Simulation summary

According to r²SCAN, SrY4Rh5 in P4/mmm has a stiffness coefficient c11 of 139 GPa, a stiffness coefficient c12 of 78.7 GPa, a stiffness coefficient c13 of 76.7 GPa, a stiffness coefficient c33 of 143 GPa, a stiffness coefficient c44 of 32.2 GPa and a stiffness coefficient c66 of 36.0 GPa.